Crystal  Symmetry  Functional  Result
GaAu₂RhSc₄  R-3m  HSE06  cell volume V (hexagonal axes, Z = 3) 448.5 Å³
marcasite-type RuN₂  -  optB88-vdW  cell volume V (6 atoms) 54.82 Å³; volume per atom 9.137 Å³
MnVSiO4  Imma  r2SCAN+U  cell volume V 286.2 Å³; number of formula units Z 4
BeLiP  P6₃/mmc  HSE06  cell volume V 68.51 Å³; number of atoms in the cell 6; volume per atom 11.42 Å³
ScGdSb₄  Amm2  PBE  cell volume V (Z = 2) 315.1 Å³
ZnPd₂Pt₂  C2/m  GAM  cell volume V (10 atoms) 155.7 Å³
Ti₂SrBaO₆  P4/mmm  PET-OMat-S (machine-learned potential)  cell volume V (10 atoms) 126.9 Å³; volume per atom 12.69 Å³
ZnMg₃Se₄  R-3m  PBEsol  cell volume V (hexagonal axes, 24 atoms) 474.2 Å³
B₂Br₃I₃  Pm  BLYP+D3(BJ)  cell volume V 248.2 Å³; number of formula units Z 1; volume per atom 31.02 Å³
Ca4P2Se  I-42d  r2SCAN  cell volume V 674.8 Å³; number of atoms in the cell 28
MoWSi₂  P4mm  HSE06  cell volume V 55.39 Å³; number of formula units Z 1
A15 V₃Si  -  MACE-MPA-0 (machine-learned potential)  cell volume V (Z = 2) 101.5 Å³; volume per atom 12.69 Å³
ScFeLa₂O₆  R-3  CHGNet 0.3.0 (machine-learned potential)  cell volume V (hexagonal axes) 389.5 Å³; number of atoms in the cell 30; volume per atom 12.98 Å³
Zn₃Lu  Pnma  r2SCAN  cell volume V (16 atoms) 274.6 Å³; volume per atom 17.16 Å³
Ag2HgSiSSe3  Cm  r2SCAN  cell volume V (16 atoms) 397.1 Å³; volume per atom 24.82 Å³
AuNa₂P  Cmcm  HSE06  cell volume V (16 atoms) 346.7 Å³